r2SCAN run on AgCSc3 (space group #167) finished: states at the Fermi level per eV per atom of its element (Sc 3d) = 1.17, states at the Fermi level per eV per atom of its element (Ag 4d) = 0.058, states at the Fermi level per eV per atom of its element (C 2p) = 0.11